| formula | symmetry | system | theory | remark | result |
|---|---|---|---|---|---|
| MgTiRhAl | F-43m | holes | r²SCAN + SOC | The undoped crystal's own electrons and holes change the coefficient by 10 μV/K or more up to 10¹⁸ per cm³ at 600 K and up to 10¹⁹ at 900 K, and the second set's often at heavier doping and lower temperature too. Those values hang on the gap, and on giving electrons and holes the same relaxation time. HSE06 gives these bands a gap of 1.11 eV | maximum S²σ/τ at 300 K 69 ×10¹⁰ W/(m K² s); maximum S²σ/τ at 600 K 120 ×10¹⁰ W/(m K² s); maximum S²σ/τ at 900 K 140 ×10¹⁰ W/(m K² s) |
| YGa6–AlSb (001) interface | - | - | r²SCAN with HSE06 band edges | this method failed its lab check | Schottky barrier Φ_n 0.72 eV; Schottky barrier Φ_p 0.85 eV |
| Ba4GaIr2O10 | Cmc21 | - | r2SCAN meta-GGA | - | C44 55.2 GPa; C55 33.0 GPa; C66 39.4 GPa |
| h-boron nitride | - | (C_N–C_B) defect complex | HSE06 hybrid DFT | - | (+/0) level relative to the valence band maximum 0.57 eV; (+/0) level's depth below the conduction band minimum 4.98 eV; (0/-) level relative to the valence band maximum 5.33 eV; (0/-) level's depth below the conduction band minimum 0.22 eV |
| CsRbRhCl4Br2 | I-4m2 | - | MS-PBEl | - | net magnetic moment μ 0.11 Bohr magnetons per atom |
| LaRh2AsP | P4/nmm | - | r2SCAN meta-GGA | - | R at λ = 450 nm 41 %; R at λ = 550 nm 44 %; R at λ = 633 nm 49 %; R at λ = 650 nm 49 % |
| InGaF4 | C2/m | - | r2SCAN meta-GGA | - | magnitude of the Ga quadrupole coupling constant 26.9 MHz; highest pure quadrupole resonance frequency of gallium 13.4 MHz |
| CaRhBN | P4/nmm | - | r2SCAN meta-GGA | - | magnitude of the N quadrupole coupling constant 1.21 MHz; highest pure quadrupole resonance frequency of nitrogen 0.904 MHz |
| Zr5VC6 | P-3m1 | at the lattice parameters of Ta5VC6 | HSE06 hybrid DFT | - | calculated band gap 0.00 eV |
| ilmenite-type calcium metastannate | - | V_Sn | HSE06 hybrid DFT | - | (3-/4-) level relative to the valence band maximum 3.25 eV; (3-/4-) level's depth below the conduction band minimum 1.55 eV |
| EuMoF6 | R-3 | - | HSE06 hybrid DFT | - | calculated direct band gap 0.58 eV |
| CdWN2 | P63mc | - | PET-OMat-S (machine-learned potential) | - | VRH shear modulus G 84.63 GPa; aggregate Young's modulus Y (VRH) 218.7 GPa; single-crystal elastic constant C11 369.7 GPa; single-crystal elastic constant C12 124.2 GPa; single-crystal elastic constant C13 75.59 GPa; single-crystal elastic constant C33 304.0 GPa |
| SrMgSe2 | R3m | - | PET-MAD-S 1.6 (machine-learned potential) | - | single-crystal elastic constant C44 28.04 GPa; ν_VRH 0.255; longitudinal wave velocity of the polycrystalline aggregate 4.575 km s⁻¹; polycrystalline transverse sound velocity 2.625 km s⁻¹; Debye temperature derived from elastic moduli 295.1 K |
| CuAu-ordered copper indium ditelluride | P-4m2 | - | HSE06 + SOC | - | intrinsic a-axis conductivity normalised by the relaxation time τ at 300 K 4.4e-06 ×10¹⁸ per Ω m s; intrinsic a-axis conductivity normalised by the relaxation time τ at 600 K 0.0075 ×10¹⁸ per Ω m s; intrinsic a-axis conductivity normalised by the relaxation time τ at 900 K 0.12 ×10¹⁸ per Ω m s; σ_cc/τ at zero doping and T = 300 K 4.3e-06 ×10¹⁸ per Ω m s; σ_cc/τ at zero doping and T = 600 K 0.0074 ×10¹⁸ per Ω m s; σ_cc/τ at zero doping and T = 900 K 0.12 ×10¹⁸ per Ω m s |
| RbMn4O8 | C2/m | - | HSE06 hybrid DFT | - | calculated E_g (one spin channel) 4.32 eV |
| LiMgAg3 | P4/mmm | (1 1 0) surface plane | r2SCAN meta-GGA | - | workfunction 3.90 eV |